DFT results

## NaCaFeAmO6 (space group F-43m)
r²SCAN+U results
remark: has imaginary modes; without LO-TO splitting
highest phonon wavenumber at q = 0 (without LO–TO splitting): 699 cm-1

## K6ZnBi5 (space group Pmmn)
r²SCAN+rVV10 results
net spin moment: 0.00 μ_B/atom

## Rb4AuCl3 (space group Cmmm), at the lattice parameters of Rb4AuBr3
HSE06 results
calculated lowest direct bandgap: 3.914 eV

## YNbO4 (space group P2/c)
PBEsol results
hole effective mass (harmonic mean over directions): 1.721 m_0
Voigt–Reuss–Hill shear modulus: 69.51 GPa
VRH Young's modulus: 182.3 GPa
maximum zone-centre vibrational frequency of the computational cell: 792.8 cm-1
ν_VRH: 0.311
aggregate compressional wave velocity V_P: 6.693 km s⁻¹